DFT results

Formula & Functional & Remark & Valence offset (film less substrate) [eV] & Conduction offset (film less substrate) [eV] \\
\hline
film of hexagonal molybdenum ditelluride (0001) on tetragonal magnesium fluoride (100) & r2SCAN+rVV10 with HSE06 band edges & - & 6.18 & -2.24 \\
P-3m1 Ge2Sb2Te5(0001) on R-3m RbLuSe2(0001) & r2SCAN+rVV10 with HSE06 band edges & - & -0.38 & -2.70 \\
Pbca HfO2(001) on P4/nmm Ba2OTe(001) & r2SCAN+rVV10 with HSE06 band edges & - & -3.95 & -0.35 \\
film of tetragonal tin dioxide (110) on tetragonal palladium(II) selenide (110) & r2SCAN+rVV10 with HSE06 band edges & - & -1.96 & -0.01 \\
film of tetragonal hafnium oxide (100) on monoclinic bismuth vanadate (010), lattice match 2 & r2SCAN+rVV10 with HSE06 band edges & - & -0.357 & 2.81 \\
P63mc CdSe(10-10) on P3121 BaZnO2(10-10) & r2SCAN+rVV10 with HSE06 band edges & - & 1.13 & -1.39 \\
film of cubic zinc sulfide (110) on cubic SiGe (110) & HSE06 & not checked against measurements & -2.07 & 0.31 \\
film of cubic yttrium nitride (100) on orthorhombic GeAsSe (001) & r2SCAN+rVV10 with HSE06 band edges & - & 1.13 & -0.08 \\
film of cubic barium oxide (100) on β-Ba$_{2}$TiO$_{4}$ (001) & r2SCAN+rVV10 with HSE06 band edges & - & 1.34 & -1.20 \\
film of tetragonal zinc gallium selenide (001) on tetragonal zirconia (001) & r2SCAN+rVV10 with HSE06 band edges & - & 3.13 & -0.14 \\
film of chalcopyrite silver indium telluride (110) on cubic gallium nitride (110) & r2SCAN+rVV10 with HSE06 band edges & - & 1.32 & -0.89 \\